1. Co4ZrNbGe4 (Cmmm): r2SCAN average bond length from Nb to its 16 closest atoms 3.015 Å